Calculations on A-site-ordered perovskite YMn₃Al₄O₁₂ with r2SCAN+U yield a calculated bandgap energy of 3.0 eV.

With r2SCAN meta-GGA, we obtain for Sr4AgF10 (R-3m) a calculated bandgap energy of 0.1 eV.

Calculations on Co5Pd (Cmmm) with r2SCAN meta-GGA yield a calculated bandgap energy of 0.0 eV.

With DFT (PBEsol), we obtain for ZnCdTe2 (P-4m2) (+3% uniaxial strain along [110], other dimensions held) a calculated bandgap energy of 0.7 eV.

With r2SCAN meta-GGA, we obtain for tetragonal BeCu₂SnS₄ (#121) a calculated bandgap energy of 0.3 eV.

Calculations on C9H10N4S2 (P-1) with r2SCAN+rVV10 yield a calculated bandgap energy of 3.4 eV.

Calculations on monoclinic MnTiVS₄ (#8) with HSE06 hybrid DFT yield a calculated bandgap energy of 0.6 eV.

Calculations on monoclinic In₅GaAl₂N₂P₆ (#8) (+2% strain applied along the [001] axis) with HSE06 hybrid DFT yield a calculated bandgap energy of 0.0 eV.

Calculations on Y3Au2In (P4/mmm) (+2% biaxial strain in the (100) plane, other dimensions held) with HSE06 hybrid DFT yield a calculated bandgap energy of 0.0 eV.

Calculations on Ca4Au2SbP (P2/m) with HSE06 hybrid DFT (remark: doubtful: the gap is so narrow that the bands may be crossed or inverted) yield a calculated bandgap energy of 0.1 eV.

With HSE06+D3(BJ), we obtain for TaNbO2Br4I2 (Cm) a calculated bandgap energy of 1.8 eV.

With HSE12s, we obtain for orthorhombic MnFePtCo (#44) (-3.6% strain applied along the [100] axis) (remark: doubtful: it relaxed to a cell whose proportions differ from the given one's by over 8%) a calculated bandgap energy of 0.0 eV.